Simulation summary

| crystal | space group | case | theory | remark | result |
|---|---|---|---|---|---|
| HgGa4P4Se | R3m | - | r2SCAN | - | lattice vibrational free energy at 50 K 40 meV/atom; lattice vibrational free energy at 100 K 36 meV/atom; lattice vibrational free energy at 200 K 18 meV/atom; lattice vibrational free energy at 298 K -9 meV/atom; lattice vibrational free energy at 600 K -134 meV/atom; lattice vibrational free energy at 1000 K -358 meV/atom |
| molybdenum sulfide selenide | P-3m1 | holes | HSE06 + SOC | - | peak thermoelectric power factor per relaxation time at 300 K 4.0 ×10¹⁰ W/(m K² s); peak thermoelectric power factor per relaxation time at 600 K 9.0 ×10¹⁰ W/(m K² s); peak thermoelectric power factor per relaxation time at 900 K 14 ×10¹⁰ W/(m K² s) |
| CdC2O4·3H2O | P-1 | - | HSE06 | - | high-frequency dielectric constant 2.43; index of refraction 1.56; linear birefringence 0.043; sub-gap reflectivity R 0.048; electronic part of the polarisability (α_el) 11.5 Å³ per formula unit |
| ZnMn2SnO6 | R3 | opposite spins on successive (0001) layers | PBEsol+U | - | net magnetic moment μ 0.20 μ_B/atom |
| hafnium silicate | I4_1/amd | F_O-V_O associate | HSE06 | - | metastable E(+3/+2) - E_VBM 4.17 eV; metastable E_CBM - E(+3/+2) 3.07 eV; metastable E(+2/+1) - E_VBM 2.29 eV; metastable E_CBM - E(+2/+1) 4.95 eV; metastable E(+1/0) - E_VBM 5.66 eV; metastable E_CBM - E(+1/0) 1.58 eV |
| diamond-cubic Ge | Fd-3m | N on Ge's site next to Sb on Ge's site | HSE06 | - | net magnetic moment of the defect with charge 0 0 μ_B |
| Sr3ZnPdO6 | R-3c | - | r2SCAN shifted to the HSE06 gap | - | ordinary refractive index at 589 nm 2.14; c-axis refractive index at 589 nm 2.26 |
| Ca2NiRhGe4 | Amm2 | - | r2SCAN | - | V_zz(Ni) -1.48 ×10²¹ V/m²; asymmetry parameter of the electric field gradient at Ni 0.89; absolute value of eQV_zz/h at the nickel nucleus 5.78 MHz; highest-frequency Ni NQR line 3.25 MHz; V_zz(Rh) -4.20 ×10²¹ V/m²; asymmetry parameter of the electric field gradient at Rh 0.13 |
| MnPtZn2 | I4/mmm | - | r2SCAN | - | Mn 3d electron count per atom (filled states) 5.6; occupied Mn 3d band centre relative to E_F -3.21 eV; Pt 5d electron count per atom (filled states) 9.3; occupied Pt 5d band centre relative to E_F -3.70 eV; Zn 3d electron count per atom (filled states) 10; occupied Zn 3d band centre relative to E_F -7.61 eV |
| Ba6AsTe2At3 | C2/m | - | r2SCAN+rVV10 | - | plasma frequency 2.78 eV; root-mean-square Fermi velocity 5.55 ×10⁵ m/s; resistivity–mean free path product (ρλ) 36.3 ×10⁻¹⁶ Ω m²; minimum plasma energy ħω_p 2.53 eV; largest principal value of ω_p 2.92 eV; product of resistivity and electron mean free path along the most favourable axis 33.6 ×10⁻¹⁶ Ω m² |
| NbRh3(111) (Pm-3m)/Tb(0001) (P6_3/mmc) stack | - | - | r2SCAN+rVV10 | - | ideal work of separation 4.06 J m⁻²; shortest nearest-neighbour distance across the interface 2.59 Å; ΔΦ (film relative to the substrate) 1.60 eV |
| Mg7Au2Ga | P3m1 | - | r2SCAN | - | modulus of rigidity 23.6 GPa; tensile modulus 62.2 GPa; ν 0.32; volumetric mass density 5.07 g/cm³; bulk modulus −V(∂P/∂V) 56.6 GPa; elastic anisotropy index Aᵁ 0.66 |
| non-crystalline (SiO2)0.726(B2O3)0.19(ZnO)0.083 | - | - | r2SCAN+rVV10 | a learned potential made the glass | specific heat capacity in the harmonic approximation at 100 K 0.284 J g⁻¹ K⁻¹; specific heat capacity in the harmonic approximation at 150 K 0.425 J g⁻¹ K⁻¹; specific heat capacity in the harmonic approximation at 200 K 0.546 J g⁻¹ K⁻¹; specific heat capacity in the harmonic approximation at 250 K 0.651 J g⁻¹ K⁻¹; specific heat capacity in the harmonic approximation at 300 K 0.741 J g⁻¹ K⁻¹; specific heat capacity in the harmonic approximation at 400 K 0.884 J g⁻¹ K⁻¹ |
| ordered Mg0.5Hg0.25Zn0.25Se | I-42m | Mg_Zn | DD-RSH-CAM | further charges may be stable | E(+2/0) - E_VBM 0.26 eV; E_CBM - E(+2/0) 2.50 eV |
| Mg2ZnSeS2 | Cmc21 | - | r2SCAN | - | formation energy from the elements -1.37 eV per atom |
| graphite–single-layer WS2 interface | - | - | r2SCAN+rVV10 | - | unrelaxed separation energy per unit area 0.342 J m⁻²; interfacial spacing 3.39 Å; contact work function 4.32 eV; vacuum-level shift ΔE_vac upon sheet adsorption 0.230 eV |